crystal	symmetry	theory	result
Mg2CdZnO4	P4/mmm	LDA	cell volume V (8 atoms) 82.33 Å³; volume per atom 10.29 Å³
body-centered cubic barium metal	-	PET-OMAD-S (machine-learned potential)	cell volume V 116.2 Å³; number of atoms in the cell 2; volume per atom 58.08 Å³
ZnCdSnO3	P4mm	r2SCAN+rVV10	cell volume V 185.5 Å³; number of formula units Z 2
Lu2CoGa8	P4/mmm	r2SCAN	cell volume V 186.3 Å³; number of formula units Z 1